First-principles data

crystal	symmetry	theory	result
Pd2GeS6	C2/m, no. 12	r2SCAN+D3(BJ)	unit cell volume 346.5 Å³; number of formula units Z 2
TaSi3C2Ge2	P3m1, no. 156	GFN1-xTB (tight binding)	unit cell volume 122.6 Å³; number of formula units Z 1
HfRh2Ni	P4/mmm, no. 123	AM05	conventional cell volume (Z = 1) 55.72 Å³
Pd5SnSe	P4/mmm, no. 123	r²SCAN	unit-cell volume 116.9 Å³; number of formula units Z 1; volume per atom 16.70 Å³
PdCu4	C2/m, no. 12	PET-OMat-S (machine-learned potential)	cell volume V (Z = 2) 125.8 Å³
Ba2HfTiO6	Fm-3m, no. 225	GGA-PBE	unit cell volume 553.1 Å³; number of atoms in the cell 40
BaCa3F4Cl4	I4mm	GGA-PBE	conventional cell volume 469.3 Å³; number of formula units Z 2
Pd2PTe3	P-3m1, no. 164	r²SCAN	volume of the conventional unit cell (12 atoms) 280.2 Å³; volume per atom 23.35 Å³
RaZnOTe	Cmcm, no. 63	r²SCAN	unit cell volume (Z = 4) 398.6 Å³; volume per atom 24.91 Å³
SrIBr	Pnma	r2SCAN+rVV10	unit cell volume 396.5 Å³; number of atoms in the cell 12; volume per atom 33.04 Å³
inverse spinel MgGa2O4	Imma	r²SCAN	cell volume (Z = 4) 282.5 Å³
VMo5	Cmmm	r²SCAN	unit cell volume (12 atoms) 183.3 Å³
CaFeSn3	Pm-3n	r²SCAN	unit cell volume (40 atoms) 925.2 Å³
Pd5In4	P4/m, no. 83	r²SCAN	unit cell volume 165.1 Å³; number of formula units Z 1
ZrTaRu2	P4/mmm, no. 123	SevenNet-0 (machine-learned potential)	volume of the unit cell (4 atoms) 67.70 Å³; volume per atom 16.92 Å³
Cs3Ca2I2Cl5	I4/mmm, no. 139	r²SCAN	conventional cell volume (24 atoms) 889.2 Å³
KScSe2	R-3m, no. 166	r²SCAN	unit-cell volume (hexagonal axes, 12 atoms) 313.3 Å³
SnPbO2	P4/nmm, no. 129	rev-vdW-DF2	unit cell volume (Z = 2) 154.4 Å³
Sn2GeTe3	P-3m1, no. 164	GGA-PBE	cell volume (Z = 1) 189.2 Å³
Ti2IrAl8	P4/mmm, no. 123	GGA-PBEsol	unit cell volume (11 atoms) 174.6 Å³
BaRh2Sn	R-3m, no. 166	r²SCAN	conventional cell volume (hexagonal axes) 304.4 Å³; number of formula units Z 3
MgCN2	R-3m	DFT-LDA	conventional cell volume (hexagonal axes) 125.3 Å³; number of formula units Z 3; volume per atom 10.44 Å³
ScAl2GaO6	R3, no. 146	SevenNet-0+D3(BJ) (machine-learned potential)	unit-cell volume (hexagonal axes) 286.8 Å³; number of formula units Z 3; volume per atom 9.560 Å³
WPdSi2	P4/mmm, no. 123	PET-OMAD-S (machine-learned potential)	unit-cell volume (4 atoms) 55.17 Å³
InAlO3	P63/mmc, no. 194	GGA-PBE	unit cell volume 112.4 Å³; number of formula units Z 2
B6Sb	R-3m, no. 166	r²SCAN	unit-cell volume (hexagonal axes, 42 atoms) 434.8 Å³; volume per atom 10.35 Å³
Co2Ni3Cu2	Cm, no. 8	PET-OMat-S (machine-learned potential)	unit cell volume 155.0 Å³; number of formula units Z 2; volume per atom 11.07 Å³
YTa3N6	P21/m, no. 11	r²SCAN	unit cell volume (Z = 2) 227.0 Å³
NaVF6	R-3	r2SCAN+U	unit-cell volume (hexagonal axes) 341.5 Å³; number of atoms in the cell 24; volume per atom 14.23 Å³
Sn3Zn2SeSTe3	Cm, no. 8	PET-MAD-S 1.6 (machine-learned potential)	unit-cell volume (Z = 2) 618.8 Å³
HfVPt2	Imma, no. 74	PET-OMAD-S (machine-learned potential)	conventional cell volume 256.5 Å³; number of atoms in the cell 16
W4CoB4	C2/m, no. 12	r²SCAN	volume of the conventional unit cell (Z = 2) 184.1 Å³